Simulation summary

crystal; space group; functional; remark; result
Ag1 Pd1 Y2; Fm-3m, No. 225; DFT (r2SCAN); -; "volume of the unit cell 361.2 Å³; number of formula units Z 4; volume per atom 22.57 Å³"
N4 Nb3 Ta1; P3m1, No. 156; DFT-PBE; -; "volume of the unit cell 105.6 Å³; number of formula units Z 1"
Ca2AuMg; P4/mmm; PET-OMAD-S (machine-learned potential); -; volume of the unit cell (4 atoms) 101.3 Å³
Os1 P1 S1; P2_1/c, No. 14; r²SCAN+rVV10; -; "volume of the unit cell 183.1 Å³; number of atoms in the cell 12"
Al2 Ge3 Ni1 Ru4; Cm, No. 8; DFT (r2SCAN); -; "volume of the unit cell 263.7 Å³; number of atoms in the cell 20"
C7 Hf1 Ti6; R-3m, No. 166; LAK; -; "volume of the unit cell (hexagonal axes) 449.6 Å³; number of atoms in the cell 42; volume per atom 10.71 Å³"
Er-211 (BaEr2CuO5); -; HSE06+D3; -; volume of the unit cell (36 atoms) 464.0 Å³
Pd2 Zn1; Pnma, No. 62; DFT (r2SCAN); -; volume of the unit cell (12 atoms) 172.2 Å³
K2 O12 Te3 V1; R-3m, No. 166; DFT (r2SCAN); -; "volume of the unit cell (hexagonal axes) 760.3 Å³; number of atoms in the cell 54; volume per atom 14.08 Å³"
Hf1 Si1 Ti1; P6_3/mmc, No. 194; PET-MAD-S 1.6 (machine-learned potential); -; "volume of the unit cell (6 atoms) 100.1 Å³; volume per atom 16.68 Å³"
AgCd2AlSe4; Fmm2; DFT-PBEsol; doubtful: it relaxed to a cell whose proportions differ from the given one's by over 8%; volume of the unit cell (32 atoms) 835.4 Å³
Mo1 Ti5; P-3m1, No. 164; DFT (r2SCAN); -; volume of the unit cell (6 atoms) 99.52 Å³